r2SCAN+U gives Mg$_{14}$ZnFeO$_{16}$ (Pmmm) an elastic stiffness constant C$_{44}$ of 139 GPa, an elastic stiffness constant C$_{55}$ of 139 GPa and an elastic stiffness constant C$_{66}$ of 138 GPa.

r²SCAN gives Cd$_{6}$S$_{2}$Te$_{3}$Se (Cm) a cell volume per atom of 30.7 Å3/atom.

r²SCAN predicts that SrRh$_{6}$Sb$_{3}$As (P$\bar{6}$m2) has a bulk elastic modulus of 160 GPa.

r²SCAN predicts that SrPtGe (I41md) has an absolute value of the nuclear quadrupole coupling constant of germanium of 30.5 MHz and a max. NQR freq. (Ge) of 4.70 MHz.

r2SCAN+SOC predicts that electrons in the conduction band of YCuOSe (P4/nmm) has a (S²σ/τ)_max at T = 600 K of 22 ×10¹⁰ W/(m K² s) and a (S²σ/τ)_max at T = 900 K of 48 ×10¹⁰ W/(m K² s).

r²SCAN gives CuGeAsS (R3m) an rms atomic displacement of copper per Cartesian direction at 0 K of 0.051 Å, an rms atomic displacement of germanium per Cartesian direction at 0 K of 0.041 Å, an rms atomic displacement of arsenic per Cartesian direction at 0 K of 0.041 Å and an rms atomic displacement of sulfur per Cartesian direction at 0 K of 0.050 Å.

r2SCAN with HSE06 band edges predicts that an oxygen-site vacancy in CaY$_{2}$ZrO$_{6}$ (R3) (Wyckoff site 9b, x = 0.06, y = 0.67, z = 0.27) (remark: further charges may be stable) has a zero-phonon line for hole capture in charge state +1 of 3.27 eV, an average phonon energy for hole capture in charge state +1 of 50 meV and a peak emission energy E$_{em}$ for hole capture at charge +1 (if radiative) of 2.18 eV.

r²SCAN predicts that ScNbNi$_{6}$ (Pmm2) has an interband imaginary permittivity ε″ at 3 eV of 20 and an interband imaginary permittivity ε″ at 5 eV of 9.0.

r2SCAN+U gives W2O2(PO4)(P2O7) (P21/c) an average partial charge on tungsten by Bader partitioning of 3.06 e, an average partial charge on phosphorus by Bader partitioning of 3.91 e and an average partial charge on oxygen by Bader partitioning of -1.37 e.

r²SCAN gives CaBi$_{2}$O$_{4}$ (C2/c) a high-frequency dielectric constant of 4.51, an ionic contribution to the dielectric constant of 11.4, a n of 2.12, a birefringence δ of 0.166, a below-gap reflectance of 0.129 and a clamped-ion polarisability of 15.9 Å³ per formula unit.

r2SCAN+U predicts that YMnCrO₅ (#14) has a density of states effective mass for electrons of 6.1 m_0, a conduction band effective density of states N$_{c}$ at 300 K of 3.8e+20 per cm³, a spacing of the two lowest conduction bands in the spin channel of the CBM of 0.00 eV, a separation between the spin-up and spin-down conduction band minima of 2.13 eV, a m$_{h}$ of 2.7 m_0 and a m*$_{DOS}$,h of 3.8 m_0.

r²SCAN gives CaLaZnNbO$_{6}$ (P1) (remark: without LO-TO splitting) an ω$_{max}$(Γ) of 768 cm-1.

r²SCAN gives the 119Sn Mössbauer spectrum of Mg4Au3Sn (R-3m) an isomer shift (IS) at the Sn site relative to CaSnO$_{3}$ or SnO$_{2}$ of 2.29 mm/s, a Sn Mössbauer ΔE$_{Q}$ of -0.21 mm/s, a Sn-site V$_{zz}$ of 2.48 ×10²¹ V/m² and a (V$_{xx}$ − V$_{yy}$)/V$_{zz}$ at the Sn site of 0.00.

r²SCAN gives Y$_{7}$In$_{3}$N$_{2}$ (Cmmm) a free-carrier plasma energy without interband screening of 2.12 eV, a smallest principal value of unscreened ħω_p of 1.94 eV, a lowest plasmon energy of 8.41 eV, a solar absorptance α$_{s}$ (opaque) of 51 %, a daylight transmittance of a 10 nm film of 25 % and a hyperbolic spectral bandwidth Δ(ħω) of 0.00 eV.

r²SCAN predicts that Ca$_{8}$Au$_{2}$In (C2/m) has an average partial charge on calcium by Bader partitioning of 1.18 e, an average partial charge on gold by Bader partitioning of -3.22 e and an average partial charge on indium by Bader partitioning of -3.01 e.

r2SCAN+rVV10 with HSE06 band edges gives Al$_{2}$O$_{3}$ (0001) (corundum structure) covered by Pb (111) an n-type Schottky barrier height of 5.01 eV.